DFT results

| crystal | theory | remark | p [GPa] |
|---|---|---|---|
| non-crystalline SiBN:H (11 at.% Si, 39 at.% B, 27 at.% N and 23 at.% H, 2.801 g/cm3) | r²SCAN+rVV10 | a learned potential made the glass; the glass is under strong stress | 16.0 |
| non-crystalline Si0.857C0.143:H (30 at.% H, 1.992 g/cm3) | r²SCAN+rVV10 | a learned potential made the glass; the alloy has partly unmixed | 0.0 |
| non-crystalline SiC:H (31 at.% Si, 40 at.% C and 29 at.% H, 1.736 g/cm3) | r²SCAN+rVV10 | a learned potential made the glass | -2.2 |
| amorphous C49H40B11 at 1.410 g/cm³ | r²SCAN+rVV10 | a learned potential made the glass | 0.4 |